Simulation summary

DFT (PBEsol) predicts that Cu3Au-type LiAu3 has a temperature coefficient of the phonon-limited resistivity at 300 K of 0.35 % per K.
DFT (PBEsol) predicts that Au4SnSb3 (Imm2, No. 44) has a temperature coefficient of the phonon-limited resistivity at 300 K of 0.34 % per K.
DFT (PBEsol) predicts that GeAs (I4mm) has a temperature coefficient of the phonon-limited resistivity at 300 K of 0.36 % per K.
DFT (PBEsol) gives antiperovskite Lu3InN (Pm-3m, No. 221) a temperature coefficient of the phonon-limited resistivity at 300 K of 0.38 % per K.